trigonal Co2Si3 (space group P-3m1), (10-10) surface, non-spin-polarized by r2SCAN meta-GGA => work function 4.93 eV
DyZn12 (space group I4/mmm), (101) surface, ending in Zn over DyZn4 by r2SCAN meta-GGA => work function 4.07 eV